{"formula": "Sc4GeSe2P", "sg": "#10", "xc": "r²SCAN", "density of states within about 0.2 eV of the Fermi energy [states/eV per atom]": 0.264}
{"formula": "MoPd4Ag", "sg": "#47", "case": "biaxial ε_∥ = -1.2%, (010) plane", "xc": "r²SCAN", "density of states within about 0.2 eV of the Fermi energy [states/eV per atom]": 0.567, "strain energy [meV per atom]": 3.277, "mean in-plane stress σ_∥ (positive = tensile) [GPa]": -2.916}